## Sr4InSn3 (#25)
DFT (r2SCAN) results
formation energy relative to the convex hull: 0.0 meV per atom
E_coh: 3.18 eV per atom
density of states at the Fermi level: 0.26 per eV per atom
γ_band: 4.80 mJ/(mol K²)
mass density: 4.83 g cm⁻³
E_form (SOC): -0.764 eV per atom

## CaNiGe (#129)
PBEsol+DMFT results
γ: 6.294 mJ/(mol K²)

## amorphous gallium-antimony-tellurium-selenium (17 at.% Ga, 15 at.% Sb, 62 at.% Te and 6 at.% Se)
r2SCAN+rVV10 results
remark: a learned potential made the glass
vibrational entropy (300 K): 5.70 k_B per atom
phonon zero-point energy: 19.6 meV per atom

## La2Mg6Ga3 (#189)
DFT (r2SCAN) results
formation energy relative to the convex hull: 76 meV per atom
E_coh: 2.74 eV per atom
density of states at the Fermi level: 0.53 per eV per atom
γ_band: 13.8 mJ/(mol K²)
mass density: 3.93 g cm⁻³

## Cs3Ag2BaBr9 (P-3m1)
r2SCAN+rVV10 results
formation energy relative to the convex hull: 84 meV per atom
E_coh: 3.05 eV per atom
density of states at the Fermi level: 0.30 per eV per atom
γ_band: 10.8 mJ/(mol K²)
mass density: 4.55 g cm⁻³

## Co2InAg3Cu4 (#38)
PBEsol+DMFT results
γ: 96.14 mJ/(mol K²)

## AuNiIn (#216), using the AuAgIn cell parameters
PBEsol+DMFT results
γ: 12.246 mJ/(mol K²)

## C10H4AgN2S8 (#58)
r2SCAN+rVV10 results
formation energy relative to the convex hull: 404 meV per atom
E_coh: 4.65 eV per atom
density of states at the Fermi level: 0.07 per eV per atom
γ_band: 4.2 mJ/(mol K²)
mass density: 2.36 g cm⁻³